PdNi3Ge4 in Pm / SevenNet-0 (machine-learned potential) / conventional cell volume (Z = 1) 115.1 Å³
BaSr3Sn2S8 in C2 / DFT-PBEsol / conventional cell volume 767.2 Å³ / number of formula units Z 2 / volume per atom 27.40 Å³
AgGeSiP₃ in Cm / DFT-PBEsol / conventional cell volume (12 atoms) 238.1 Å³
wurtzite gallium nitride in P6₃mc / SCAN / conventional cell volume (4 atoms) 46.75 Å³
Cu3Se4 in R-3m / optB86b-vdW / conventional cell volume (hexagonal axes) 429.4 Å³ / number of atoms in the cell 21
Te₈O₁₇F₁₅ in P1̄ / DFT-HSE06 / conventional cell volume (Z = 2) 1167 Å³ / volume per atom 14.59 Å³
NaCl-type tin antimonide / DFT-PBE / conventional cell volume (8 atoms) 236.9 Å³ / volume per atom 29.61 Å³
L12 LaSn3 in Pm-3m / DFT-PBE / conventional cell volume (Z = 1) 111.3 Å³
YAs₃S₆ in P2₁/m / r2SCAN+rVV10 / conventional cell volume (Z = 2) 447.6 Å³ / volume per atom 22.38 Å³
BaHOAt in C2/m / HSE03 / conventional cell volume (16 atoms) 471.9 Å³
La2O2(C4O4) in C2/m / r2SCAN+rVV10 / conventional cell volume (Z = 2) 318.0 Å³
HfMoN2 in P-6m2 / DFT-r2SCAN / conventional cell volume (Z = 1) 50.37 Å³